DFT results

Crystal, Symmetry, Method, Remark, Magnetic moment [μB per formula unit]
hafnium titanium vanadium selenide (Hf₂Ti₂VSe₁₀), C2/m, r²SCAN+D3(BJ)-ATM, another spin order may be lower, 1.39
FeO, Fm-3m, WC, other calculations of this phase find no net moment, 4.00
potassium hafnium iodide (K₂HfI₆), R-3, r²SCAN+rVV10, -, 0.00
manganese silver indium selenide (MnAgIn₂Se₄), I-42m, DFT (PBEsol), another spin order may be lower, 4.24
lithium bismuth telluride (Li₄Bi₂Te), I4/mmm, optB86b-vdW, -, 0.00
1T-TiSe₂, -, r²SCAN+D4, -, 0.00
uranium platinum germanide (UPt₂Ge₂), P4/nmm, LDA+SOC, other calculations of this phase find no net moment, 1.50
Se8O15, C2, DFT (r2SCAN), -, 0.00
β-Ba₂TiO₄, -, hybrid DFT (HSE06), -, 0.00
Li₃PSe₄, Pmn2₁, r²SCAN+rVV10, -, 0.00
Sc-Zr-Cu compound Sc₃ZrCu₂, P4/mmm, DFT (r2SCAN), -, 0.00
Co-Pt compound CoPt₂, Immm, DFT (PBEsol), -, 2.58
calcium silver oxide (Ca₄AgO₅), I4/m, DFT (r2SCAN), -, 0.00
manganese oxide (MnO₂), C2/m, r²SCAN+U, -, 0.60
zirconium vanadium oxide (ZrV₂O₅), C2/c, r²SCAN+U, -, 0.00
PdSe₂O₅, C2/c, r²SCAN+rVV10, -, 0.00
GeS₃, C2, r²SCAN+rVV10, -, 0.00
CuVOTe, P4/nmm, DFT (PBE), another spin order may be lower, 2.11
HgAsP, R3m, r²SCAN+rVV10, -, 0.00
strontium ruthenium oxide (SrRuO₃), C2/c, DFT (r2SCAN), -, 0.35
Ba₈P₅H, I-4, r²SCAN+rVV10, -, 0.00
LaMnSbO, P4/nmm, DFT (r2SCAN), -, 0.00
chromium cobalt fluoride (CrCoF₆), R-3, TM, -, 1.00
iron cobalt nickel boride (Fe₂CoNiB₄), Pm, AM05, another spin order may be lower, 1.13